DFT results

SrAuSi (P63/mmc) by PET-OMat-S (machine-learned potential) -> formation energy -0.65 eV/atom
Ca2Mg3Al (R-3m) by HSE06 (remark: doubtful: it includes the strain energy of another functional's geometry) -> formation energy -0.15 eV/atom
In₃IrSc₁₂ (P4/mmm, no. 123) by r²SCAN -> formation energy -0.38 eV/atom
Lu₂CaO₄ (Fd3̄m, no. 227) by r²SCAN0 -> formation energy -3.67 eV/atom
CuDy₂B₈O₁₆ (P2₁/c, no. 14) by r²SCAN+U -> formation energy -2.84 eV/atom
Zr2GeO6 (C2/c) by r²SCAN -> formation energy -3.08 eV/atom
RhFe₂Si (P4mm, no. 99) by r²SCAN -> formation energy -0.37 eV/atom
CsK7Si8 (P4122) by r²SCAN+rVV10 -> formation energy -0.13 eV/atom
InYb₃C (Pm3̄m, no. 221) by PBEsol -> formation energy -0.05 eV/atom
Pt5GaSn (P4/mmm) by r²SCAN -> formation energy -0.42 eV/atom
InTi₃₆MgSi₁₆N₁₈ (P6̄m2, no. 187) by r²SCAN -> formation energy -1.28 eV/atom
Pt₂Nb (Immm, no. 71) by WC -> formation energy -0.73 eV/atom
C₅H₅NO₃S (P2₁/c, no. 14) by r²SCAN+rVV10 -> formation energy -0.41 eV/atom
Na3LiMn2O6 (C2/m) by r²SCAN+U -> formation energy -2.03 eV/atom
AgCo₇ (Fmm2, no. 42) by PET-OMat-S (machine-learned potential) -> formation energy 0.20 eV/atom
monoclinic arsenic telluride by optB86b-vdW -> formation energy -0.01 eV/atom; vs measured: formation enthalpy -9 kcal/mol (298 K)
Ac2SeSF2 (P-3m1) by r²SCAN -> formation energy -3.46 eV/atom
SrO₂ (strontium peroxide) (I4/mmm, no. 139) by r²SCANh -> formation energy -2.08 eV/atom; vs measured: formation enthalpy -156.4 kcal/mol, or -2.261 eV/atom (single crystal, 298 K)
CrCuNaSe₃ (P2₁/m, no. 11) by r²SCAN -> formation energy -0.77 eV/atom
PbAgKSe₂ (P2/c, no. 13) by r²SCAN -> formation energy -0.66 eV/atom
Rb2MgMn2ZnAs4 (C222) by r²SCAN -> formation energy -0.59 eV/atom
GaRh₂Ca₈ (Cm, no. 8) by r²SCAN -> formation energy -0.26 eV/atom
CsCd2BO3Cl2 (R32) by PBEsol+D3 -> formation energy -1.78 eV/atom
β-RhLiO₂ by r²SCAN -> formation energy -1.42 eV/atom
ZnCd₄SSe₄ (R3m, no. 160) by r²SCAN -> formation energy -0.77 eV/atom
Hg₂Pb₂SSe₃ (Cm, no. 8) by SCAN+rVV10 (remark: doubtful: it relaxed to a cell whose proportions differ from the given one's by over 8%) -> formation energy -0.33 eV/atom
Na4H4TeSSe2 (Cm) by r²SCAN+D3(BJ)-ATM+SOC -> formation energy -0.69 eV/atom
Sn₃CuBa (I4mm, no. 107) by r²SCAN+rVV10 -> formation energy -0.46 eV/atom
Ge₄O₂SBr₂ (C2/m, no. 12) by PBEsol -> formation energy -0.79 eV/atom
Co₂Cr₂V₂LiB₁₂ (Immm, no. 71) by r²SCAN -> formation energy -0.47 eV/atom
Mg4In3Sn (P4/mmm) by PBEsol -> formation energy -0.14 eV/atom
FeSbO₂Br (P2₁, no. 4) by r²SCAN+U+rVV10 -> formation energy -1.29 eV/atom